Calculated properties

When monoclinic CsScIBr3 (P2_1/c) is calculated with hybrid DFT (HSE06), the net moment per formula unit is 0.00 μB. When rhombohedral Li2MgCoF6 (R3) is calculated with hybrid DFT (HSE06) (remark: another spin order may be lower), the net moment per formula unit is 3.0 μB. When orthorhombic CrRh4Zn3 (Pmmm) is calculated with DFT (r2SCAN), the net moment per formula unit is 0.00 μB. When trigonal CsMg6Ti11Cd3ZnB30 (P31m) is calculated with DFT (PBEsol), the net moment per formula unit is 0.00 μB. When chalcopyrite MgSiN2 is calculated with r2SCAN+rVV10, the net moment per formula unit is 0.00 μB. When cubic Ta5Mn24 (I-43m) is calculated with DFT (r2SCAN), the net moment per formula unit is 0.00 μB. When triclinic Cu2NiI6O18 (P-1) is calculated with PBE+U (remark: another spin order may be lower), the net moment per formula unit is 4.00 μB. We ran DFT (r2SCAN) on tetragonal TlNi2S2 (I4/mmm) and found that its net moment per formula unit is 0.00 μB. We ran DFT (PBE) on cubic EuSe (Fm-3m) and found that its net moment per formula unit is 7.00 μB. We ran hybrid DFT (HSE06) on tetragonal CrGa3 (I4/mmm) (remark: not the ground state) and found that its net moment per formula unit is 3.52 μB. When B2 MgPd is calculated with DFT (r2SCAN), the net moment per formula unit is 0.00 μB. When GdFeGa2 (Cmmm) is calculated with DFT (PBE) (remark: another spin order may be lower), the net moment per formula unit is 8.80 μB.